PdLiIn2 [Fm-3m] was studied in HISS+SOC, where its calculated band gap equals 0.00 eV.